First-principles data

GePSe (Pnna)
functional: r²SCAN+rVV10 shifted to the HSE06 gap
computed onset–gap separation (E_onset − E_gap): 0.28 eV
photon energy hν at the 10 per micron onset of direct absorption: 2.87 eV
α_direct at λ = 589 nm: 0.00 per μm
ideal PCE at 0.5 μm absorber thickness (direct transitions only): 11.2 %

CsRbMgPb (Ama2)
functional: r²SCAN shifted to the HSE06 gap+SOC
computed onset–gap separation (E_onset − E_gap): 0.43 eV
photon energy hν at the 10 per micron onset of direct absorption: 1.12 eV
α_direct at λ = 589 nm: 55 per μm
ideal PCE at 0.5 μm absorber thickness (direct transitions only): 0.2 %

YAgSnS3 (Pnma, No. 62)
functional: r²SCAN shifted to the HSE06 gap
computed onset–gap separation (E_onset − E_gap): 0.18 eV
photon energy hν at the 10 per micron onset of direct absorption: 2.84 eV
α_direct at λ = 589 nm: 0.00 per μm
ideal PCE at 0.5 μm absorber thickness (direct transitions only): 12.6 %

Sr3TiV2O9 (C2)
functional: r²SCAN+U shifted to the HSE06 gap
computed onset–gap separation (E_onset − E_gap): 0.88 eV
photon energy hν at the 10 per micron onset of direct absorption: 2.84 eV
α_direct at λ = 589 nm: 0.10 per μm
ideal PCE at 0.5 μm absorber thickness (direct transitions only): 5.3 %

BaLaAuTe3 (P21/m, No. 11)
functional: r²SCAN+rVV10 shifted to the HSE06 gap
computed onset–gap separation (E_onset − E_gap): 0.74 eV
photon energy hν at the 10 per micron onset of direct absorption: 2.58 eV
α_direct at λ = 589 nm: 5.2 per μm
ideal PCE at 0.5 μm absorber thickness (direct transitions only): 15.9 %

Rb2K3InPb8 (R-3m)
functional: r²SCAN shifted to the HSE06 gap
computed onset–gap separation (E_onset − E_gap): 0.14 eV
photon energy hν at the 10 per micron onset of direct absorption: 0.56 eV
α_direct at λ = 589 nm: 60 per μm
ideal PCE at 0.5 μm absorber thickness (direct transitions only): 2.1 %

KHg2PdBr8 (P-1, No. 2)
functional: r²SCAN+rVV10 shifted to the HSE06 gap
computed onset–gap separation (E_onset − E_gap): 0.09 eV
photon energy hν at the 10 per micron onset of direct absorption: 1.63 eV
α_direct at λ = 589 nm: 3.1 per μm
ideal PCE at 0.5 μm absorber thickness (direct transitions only): 27.9 %

Nd2AlO3N (I4mm, No. 107)
functional: r²SCAN shifted to the HSE06 gap
remark: 4f levels left out
computed onset–gap separation (E_onset − E_gap): 0.10 eV
photon energy hν at the 10 per micron onset of direct absorption: 4.75 eV
α_direct at λ = 589 nm: 0.68 per μm
ideal PCE at 0.5 μm absorber thickness (direct transitions only): 17.4 %

Tl2Pb2Te3 (C2/m, No. 12)
functional: r²SCAN+rVV10 shifted to the HSE06 gap
computed onset–gap separation (E_onset − E_gap): 0.58 eV
photon energy hν at the 10 per micron onset of direct absorption: 1.79 eV
α_direct at λ = 589 nm: 53 per μm
ideal PCE at 0.5 μm absorber thickness (direct transitions only): 17.5 %

Li5V2N5 (C2/m, No. 12)
functional: r²SCAN shifted to the HSE06 gap
computed onset–gap separation (E_onset − E_gap): 0.40 eV
photon energy hν at the 10 per micron onset of direct absorption: 2.94 eV
α_direct at λ = 589 nm: 0.00 per μm
ideal PCE at 0.5 μm absorber thickness (direct transitions only): 6.7 %

marcasite-type iron diselenide (Pnnm, No. 58)
functional: r²SCAN shifted to the HSE06 gap
computed onset–gap separation (E_onset − E_gap): 0.61 eV
photon energy hν at the 10 per micron onset of direct absorption: 2.24 eV
α_direct at λ = 589 nm: 0.00 per μm
ideal PCE at 0.5 μm absorber thickness (direct transitions only): 12.4 %

Ba3Fe2RhO9 (P63mc, No. 186)
functional: r²SCAN+U shifted to the HSE06 gap
computed onset–gap separation (E_onset − E_gap): 0.14 eV
photon energy hν at the 10 per micron onset of direct absorption: 1.40 eV
α_direct at λ = 589 nm: 39 per μm
ideal PCE at 0.5 μm absorber thickness (direct transitions only): 28.1 %